Computed values

compound & symmetry & theory & result \\
\hline
In$_{3}$AlGaN$_{5}$ & Cm & GFN1-xTB (tight binding) & unit cell volume 304.5 Å³; number of formula units Z 2 \\
Zr$_{3}$Sb & I-4 & r²SCAN & unit cell volume 742.4 Å³; number of atoms in the cell 32 \\
MgHgS$_{2}$ & P3m1 & r²SCAN & unit cell volume 194.8 Å³; number of formula units Z 2; volume per atom 24.35 Å³ \\
Nb6NiCu & Pm-3 & GGA-PBEsol & unit cell volume (Z = 1) 128.5 Å³ \\